Computed values

[r2SCAN] L12 Mn3Ge (Pm-3m), Ge and Mn on each other's sites, charge: 0: energy to exchange two nearby atoms = 1.11 eV
[r2SCAN] Al3PdLa (I4mm), pair of Al_Pd and Pd_Al antisite defects, charge: 0: energy to exchange two nearby atoms = 0.11 eV
[r2SCAN] Zn3PdLa2 (Pmm2), pair of Pd_Zn and Zn_Pd antisite defects, charge: 0: energy to exchange two nearby atoms = 0.04 eV
[r2SCAN+U] CoCrO4 (cobalt chromate) (Cmcm), pair of Co_Cr and Cr_Co antisite defects, charge: 0: energy to exchange two nearby atoms = 2.83 eV
[r2SCAN] Ru2Si3 (ruthenium sesquisilicide) (Pbcn), pair of Ru_Si and Si_Ru antisite defects, charge: 0: energy to exchange two nearby atoms = 3.98 eV
[r2SCAN] TaSnS2 (P63/mmc), pair of Sn_Ta and Ta_Sn antisite defects, charge: 0: energy to exchange two nearby atoms = 6.06 eV